Computed values

| crystal | space group | method | result |
|---|---|---|---|
| Ca2AlBiO6 | P21/c | MACE-MPA-0+D3(BJ) (machine-learned potential) | cell volume (20 atoms) 239.2 Å³; volume per atom 11.96 Å³ |
| Cs2HgPbCl6 | Fm-3m | vdW-DF3-opt1 | cell volume (40 atoms) 1281 Å³ |
| SiC2N4 | Pn-3m | CHGNet 0.3.0 (machine-learned potential) | cell volume 301.7 Å³; number of formula units Z 2 |
| Na3MoO3F3 | R3 | DFT (r2SCAN) | cell volume (hexagonal axes) 391.1 Å³; number of atoms in the cell 30; volume per atom 13.04 Å³ |
| LiAu2Sb2 | I4/mmm | DFT (r2SCAN) | cell volume (Z = 2) 250.4 Å³ |
| C3Si2 | Imma | DFT (PBEsol) | cell volume 191.0 Å³; number of atoms in the cell 20; volume per atom 9.552 Å³ |
| Ca3AlAs3 | Pnma | r²SCAN+rVV10 | cell volume 679.8 Å³; number of atoms in the cell 28; volume per atom 24.28 Å³ |
| Cs2TiTe3 | Cmcm | r²SCAN+rVV10 | cell volume (Z = 4) 999.1 Å³; volume per atom 41.63 Å³ |